Calculated properties

* Pd3Ag2 in R-3m: r2SCAN meta-GGA energy above the ground-state hull 37 meV/atom, energy of cohesion 3.63 eV atom⁻¹, electronic density of states at the Fermi level N(EF) 0.72 per eV per atom, unrenormalized Sommerfeld coefficient γ0 8.45 mJ/(mol K²), mass density 11.27 g/cc